First-principles data

Sn2Pb2SSe3 (R-3m), neutral V_S center, 32-atom host supercell, chemical potentials taken from the elemental phases; AM05 (remark: doubtful: it includes the strain energy of another functional's geometry); ΔEf 2.18 eV
In2CdSr3 (P4/mmm); r2SCAN+D4; formation enthalpy -0.46 eV per atom
CuGaS2O8 (C2/m), conduction electrons; r2SCAN with spin–orbit coupling; absolute Seebeck coefficient S(T = 900 K) at doping level N = 1e+18 cm⁻³ -563 uV/K; absolute Seebeck coefficient S(T = 900 K) at doping level N = 1e+19 cm⁻³ -366 uV/K; absolute Seebeck coefficient S(T = 900 K) at doping level N = 1e+20 cm⁻³ -180 uV/K
ScHfC2N5 (C2); HSE06+D3; magnetic moment 0.00 Bohr magnetons per atom
Cu2Gd2As3O (0 1 3) (P21/m); r²SCAN; γ_surf 0.96 J/m2
C11H11N5O5 (P-1); r2SCAN+rVV10; avg. Bader charge (C) 0.55 e; avg. Bader charge (H) 0.34 e; avg. Bader charge (O) -0.95 e; avg. Bader charge (N) -0.99 e
AgPdMg2 (1 1 0) (Fm-3m), sites: 1; RPA, on RPBE's structures; H adsorption energy (RPA) -0.16 eV
Mg2Zn2S3Se (Pm); PBEsol; frequency of the lowest Γ-point optical mode (negative values denote imaginary frequencies) 62.58 cm⁻¹; mean clamped-ion dielectric constant 5.256; direction-averaged n(0) 2.293
Ti2SiPTe2 (P-4m2), using the Hf2SiPTe2 cell parameters; r2SCAN+D3(BJ); frequency of the lowest Γ-point optical mode (negative values denote imaginary frequencies) 63.69 cm⁻¹
ZnK2S2 (Ibam); r2SCAN+rVV10; magnetic moment 0.00 Bohr magnetons per atom
MnCdSrF6 (P42nm); r2SCAN+U; E_above_hull 71 meV/atom; crystal density 4.31 g/cm^3
CdCON2H4Cl2 (P-1), Eu_Cd center; r2SCAN+rVV10 with HSE06 band edges; trap level Et − Ev (0/+) 2.07 eV; trap depth Ec − Et (0/+) 3.18 eV; trap level Et − Ev (2-/0) 4.70 eV; trap depth Ec − Et (2-/0) 0.56 eV